Simulation summary

TaRhCo (P6₃/mmc)
functional: MACE-MPA-0 (machine-learned potential)
cell volume: 83.69 Å³
number of formula units Z: 2

Pt₂NiGa (I4/mmm)
functional: r2SCAN
cell volume: 110.4 Å³
number of formula units Z: 2

HfZrN₂ (P1̄)
functional: PET-MAD-S 1.6 (machine-learned potential)
cell volume (8 atoms): 94.24 Å³
volume per atom: 11.78 Å³

In₅GaP₆ (P3m1)
functional: GFN1-xTB (tight binding)
cell volume V: 309.5 Å³
number of atoms in the cell: 12

MnPd₄Zn (C2/m)
functional: r2SCAN
cell volume (12 atoms): 174.7 Å³
volume per atom: 14.56 Å³

cubic GeSe
functional: vdW-DF-cx
unit-cell volume: 182.5 Å³
number of atoms in the cell: 8

UFeAl2 (Cmcm)
functional: r2SCAN
volume of the conventional unit cell (16 atoms): 272.0 Å³

Sc₂TcO₅ (P1)
functional: r2SCAN
volume of the unit cell: 189.9 Å³
number of atoms in the cell: 16
volume per atom: 11.87 Å³

CuAt (F-43m)
functional: PBEsol
volume of the unit cell (8 atoms): 233.5 Å³

CaSnTe₂ (R3̄m)
functional: r2SCAN+rVV10
unit-cell volume (hexagonal axes, 12 atoms): 388.1 Å³

Ga₄AlBN₄Bi₂ (Cm)
functional: MACE-MPA-0 (machine-learned potential)
remark: doubtful: it relaxed to a cell whose proportions differ from the given one's by over 8%
cell volume (Z = 2): 413.9 Å³

RbBiCl₄ (P2/c)
functional: r2SCAN+rVV10
unit cell volume (12 atoms): 384.8 Å³
volume per atom: 32.07 Å³

SrBa2NSb (P4/mmm)
functional: r2SCAN+D3(BJ)-ATM
unit cell volume: 156.5 Å³
number of formula units Z: 1

BiSbO₃ (P2₁2₁2)
functional: r2SCAN
conventional cell volume: 352.2 Å³
number of formula units Z: 4
volume per atom: 17.61 Å³

RuBe3 (Pmma)
functional: r2SCAN
unit-cell volume (16 atoms): 148.2 Å³

Rb₂Au₆SnSi (R3m)
functional: r2SCAN
volume of the conventional unit cell (hexagonal axes, 30 atoms): 769.4 Å³